| formula | space group | system | method | incompressibility [GPa] |
|---|---|---|---|---|
| ordered In4BiAs0.5P1.5 | Pm, #6 | - | r2SCAN | 54 |
| strontium hydroxide iodide (Sr(OH)I) | Pnma, #62 | - | r2SCAN | 26 |
| scandium phosphide (ScP) | Fm-3m, #225 | using the GaP cell parameters | PBEsol | 148 |
| V4GePN2 | P-6m2, #187 | - | PBEsol | 223 |
| luzonite-type In0.25Ga0.75As | - | - | r2SCAN+rVV10 | 70 |
| LaCuSi2 | R-3m, #166 | - | PBEsol | 101 |
| Ti4Co2Ga5 | P2/m, #10 | - | r2SCAN | 128 |
| CoPt | P4/nmm, #129 | - | r2SCAN | 240 |
| VSiSb | P4/nmm, #129 | - | r2SCAN | 137 |
| Sr8PtN4 | R-3m, #166 | - | r2SCAN+rVV10 | 37 |
| thorium titanate (ThTi2O6) | C2/m, #12 | - | r2SCAN | 161 |
| Bi4Sb3Te | Pm | - | r2SCAN+rVV10 | 40 |